trigonal GaSiO$_3$ [P$\bar{3}$1m], strained +0.75% in shear between [1$\bar{1}$00] and [0001]; MACE-MPA-0 (machine-learned potential); strain energy E$_s$ 0.069 meV atom⁻¹; shear stress σ$_s$ 0.259 GPa
orthorhombic BaSrAl$_4$S$_8$ [C222], biaxially strained by +2% in the (100) plane; SG4; strain energy E$_s$ 3.821 meV atom⁻¹; average of the two in-plane principal stresses (tension taken as positive) 1.303 GPa
orthorhombic AgSbSe [Pnma], [001] axis strained uniaxially by -1.6%; GGA-PBEsol; strain energy E$_s$ 0.558 meV atom⁻¹; uniaxial stress (+ tensile, − compressive) -0.379 GPa
beta-Bi$_2$O$_3$, biaxially strained by -1% in the (001) plane; PET-OMAD-S (machine-learned potential); strain energy E$_s$ 0.713 meV atom⁻¹; average of the two in-plane principal stresses (tension taken as positive) -0.711 GPa